DFT results

| Formula | Symmetry | System | Method | Remark | Result |
|---|---|---|---|---|---|
| CaHfSiO5 | C2/c | (110) surface, ending in O over CaSiO, O and O, from the bulk band edges | DFT (r2SCAN) | - | E_vac − E_CBM 1.5 eV |
| LaSb3O9 | Cmcm | - | DFT (r2SCAN) | - | static dielectric constant κ 15 |
| αII-vanadium oxyphosphate | - | vacant vanadium site (Va_V) | r²SCAN+rVV10 with HSE06 band edges | further charges may be stable | N_unpaired (q = +1) 0.00; N_unpaired (q = 0) 1; N_unpaired (q = -1) 0.00; N_unpaired (q = -5) 0.00 |
| half-Heusler TbNiSb | F-43m | at 600 K | DFT (r2SCAN) | - | 100 × F_cubic/F_harmonic at classical thermal displacements 20; percentage contribution of four-phonon processes to the scattering of heat-carrying phonons 14; percent of lattice heat conduction due to interband phonon tunneling 3 |